Calculations on Ba2LuO3(O2) (P21/c) with r²SCAN yield a max. atomic moment of 0.31 μ_B, a μ_0M of 0.00 T and an energetic preference for ferromagnetism over the lowest-lying alternative ordering of -3 meV per magnetic atom.

Calculations on ilmenite-type MnSnO3 with r²SCAN yield a max. atomic moment of 4.16 μ_B, a μ_0M of 0.00 T and an energetic preference for ferromagnetism over the lowest-lying alternative ordering of -20 meV per magnetic atom.

Calculations on LaFeSi (P4/nmm) with r2SCAN+rVV10 yield a max. atomic moment of 2.39 μ_B, a μ_0M of 0.00 T, a magnitude of the spin polarization at the Fermi level of 0.00 % and an energetic preference for ferromagnetism over the lowest-lying alternative ordering of -145 meV per magnetic atom.

With r²SCAN, we obtain for Mn2VGe (I4/mmm) a max. atomic moment of 3.46 μ_B, a μ_0M of 0.98 T and a magnitude of the spin polarization at the Fermi level of 45 %.

With r²SCAN, we obtain for HfMn6Ge6 (P6/mmm) a max. atomic moment of 2.42 μ_B, a μ_0M of 0.00 T, a magnitude of the spin polarization at the Fermi level of 0.00 % and an energetic preference for ferromagnetism over the lowest-lying alternative ordering of -15 meV per magnetic atom.

With r²SCAN, we obtain for ScNi3 (R-3m) a max. atomic moment of 0.34 μ_B, a μ_0M of 0.15 T, a magnitude of the spin polarization at the Fermi level of 45 % and an energetic preference for ferromagnetism over the lowest-lying alternative ordering of 8 meV per magnetic atom.

With r²SCAN, we obtain for Ta6Mo2FeBe3 (P-3m1) a max. atomic moment of 2.16 μ_B, a μ_0M of 0.00 T, a magnitude of the spin polarization at the Fermi level of 0.00 % and an energetic preference for ferromagnetism over the lowest-lying alternative ordering of -31 meV per magnetic atom.

With r²SCAN, we obtain for Ti2Fe3Sb (P-3m1) a max. atomic moment of 2.50 μ_B, a μ_0M of 0.58 T, a magnitude of the spin polarization at the Fermi level of 24 % and an energetic preference for ferromagnetism over the lowest-lying alternative ordering of 13 meV per magnetic atom.

With r²SCAN, we obtain for V3In2Sn5 (P-1) a max. atomic moment of 2.08 μ_B, a μ_0M of 0.00 T and a magnitude of the spin polarization at the Fermi level of 0.00 %.

With HSE06, we obtain for MnSc2O4 (Fd-3m) a max. atomic moment of 4.14 μ_B, a μ_0M of 0.00 T and an energetic preference for ferromagnetism over the lowest-lying alternative ordering of -6 meV per magnetic atom.

Calculations on Ni4MnGe3O12 (R-3) with r2SCAN+U yield a max. atomic moment of 2.56 μ_B, a μ_0M of 0.30 T and an energetic preference for ferromagnetism over the lowest-lying alternative ordering of -27 meV per magnetic atom.

With r2SCAN+U, we obtain for Cu15Mg8CoO32 (C2/m) (remark: the magnetic order is undecided) a max. atomic moment of 1.78 μ_B, a μ_0M of 0.04 T and an energetic preference for ferromagnetism over the lowest-lying alternative ordering of 0.0 meV per magnetic atom.